When TiBrI₂ (space group Ama2, no. 40) ([010] axis strained by +3%, remaining dimensions unchanged) is calculated with M06-SX, the largest spin moment on one atom is 0.955 μB.

We ran DFT-r2SCAN on BaMnSi₂S₆ (space group C2/c, no. 15) and found that its energy of formation is -1.2 eV/atom.

When PaRhSbH (space group P3m1) is calculated with r2SCAN shifted to the HSE06 gap + SOC, the refractive index at long wavelengths is 5.53, the electronic permittivity is 30.6, the refractive index at 589 nm is 4.18, the birefringence at long wavelengths is 0.441, the birefringence at 589 nm is 0.263 and the onset of direct absorption at 1 per μm is 0.63 eV.

When a v(O) center in YCo₃O₆ (space group C2/m, no. 12) (crystallographic position 8j, x/a = 0.23, y/b = 0.33, z/c = 0.69) is calculated with DFT-HSE06, the transition level above valence band (+1/0) is 1.50 eV, the transition level below conduction band (+1/0) is 2.67 eV, the transition level above valence band (0/-1) is 2.37 eV, the transition level below conduction band (0/-1) is 1.80 eV, the transition level above valence band (-1/-2) is 3.55 eV and the transition level below conduction band (-1/-2) is 0.62 eV.